compound; space group; method; remark; result
Ni3HgInS2; R-3m; r2SCAN meta-GGA; -; "volume of the conventional unit cell (hexagonal axes) 342.5 Å³; number of formula units Z 3"
trigonal Li₂Ga₂SSe₃; P3m1; r²SCAN+D4; -; "volume of the conventional unit cell 159.8 Å³; number of formula units Z 1; volume per atom 19.97 Å³"
cubic NaSr₄Ta₃O₁₂; Im-3m; r²SCAN+rVV10; -; "volume of the conventional unit cell 531.0 Å³; number of formula units Z 2"
monoclinic Sn₂Si₅C; Cm; GGA-PBEsol; -; "volume of the conventional unit cell (Z = 2) 320.9 Å³; volume per atom 20.06 Å³"
ReO3-type tungsten(VI) oxide; -; r2SCAN meta-GGA; -; volume of the conventional unit cell (4 atoms) 54.72 Å³
cubic TiAgZn₂; Fm-3m; vdW-DF-cx; -; "volume of the conventional unit cell 239.1 Å³; number of formula units Z 4; volume per atom 14.94 Å³"
rhombohedral KNa₄F₅; R-3m; DFT-LDA; -; volume of the conventional unit cell (hexagonal axes, 30 atoms) 369.4 Å³
orthorhombic Mg₃SnO₅; Cmcm; r2SCAN meta-GGA; -; "volume of the conventional unit cell 363.2 Å³; number of atoms in the cell 36"
monoclinic HfTiSnS₆; Cm; r²SCAN+rVV10; -; "volume of the conventional unit cell 392.2 Å³; number of formula units Z 2"
hexagonal WRu₃; P6₃/mmc; PET-OMAD-S (machine-learned potential); -; "volume of the conventional unit cell (8 atoms) 110.9 Å³; volume per atom 13.86 Å³"
monoclinic Ni₂CuAl₅; Pm; MACE-MPA-0 (machine-learned potential); -; "volume of the conventional unit cell 107.6 Å³; number of formula units Z 1"
orthorhombic sodium cobalt oxide (NaCoO₂); Pna2₁; r²SCAN+U; -; "volume of the conventional unit cell 212.8 Å³; number of atoms in the cell 16"
monoclinic V₃MnAu₄O₁₂; Cm; PBE+U; -; "volume of the conventional unit cell 558.4 Å³; number of formula units Z 2; volume per atom 13.96 Å³"
tetragonal K₂HgSnTe₄; I-42m; r²SCAN+rVV10; -; volume of the conventional unit cell (Z = 2) 540.0 Å³
cubic NaAg₂; Fd-3m; r2SCAN meta-GGA; -; volume of the conventional unit cell (24 atoms) 497.7 Å³
orthorhombic Ti₅Co₆Cu; Immm; EAM (force field); doubtful: it relaxed to a cell whose proportions differ from the given one's by over 8%; "volume of the conventional unit cell 329.9 Å³; number of atoms in the cell 24"
monoclinic Hf₅C₂N₃; C2/m; GGA-PBE; -; volume of the conventional unit cell (Z = 2) 240.5 Å³
rock-salt germanium selenide; Fm-3m; r²SCAN+rVV10; -; "volume of the conventional unit cell 173.7 Å³; number of atoms in the cell 8"
tetragonal HfTiAs; I4/mmm; r²SCAN+SOC; -; volume of the conventional unit cell (Z = 4) 206.6 Å³
orthorhombic Ca₃Ir₂As₃; Cmcm; r2SCAN meta-GGA; -; "volume of the conventional unit cell 664.6 Å³; number of atoms in the cell 32"
orthorhombic calcium trisulfide (CaS₃); Aea2; PET-OMAD-S (machine-learned potential); -; volume of the conventional unit cell (Z = 4) 340.0 Å³
CePtPO; P4/nmm; r2SCAN meta-GGA; -; volume of the conventional unit cell (Z = 2) 130.8 Å³
triclinic OsHBr₄Cl₂; P-1; rev-vdW-DF2; -; volume of the conventional unit cell (Z = 1) 202.2 Å³
rhombohedral Li₂Pd₃TeO₈; R-3m; SevenNet-l3i5 (machine-learned potential); -; "volume of the conventional unit cell (hexagonal axes) 526.3 Å³; number of atoms in the cell 42"